Simulation summary

r2SCAN+rVV10 shifted to the HSE06 gap predicts that francium rubidium arsenide (FrRbAs$_{3}$) (Fmmm) has a direct absorption edge (α = 10 μm⁻¹) of 1.60 eV and an ideal PCE at 0.5 μm absorber thickness (direct transitions only) of 22.9 %.